Computed values

- rubidium zinc hydride Rb2ZnH4 [Pnma, orthorhombic], substitutional indium on the zinc site (InZn): r2SCAN with HSE06 band edges number of unpaired electrons in the +1 charge state 0.00, number of unpaired electrons in the 0 charge state 1, number of unpaired electrons in the -1 charge state 0.00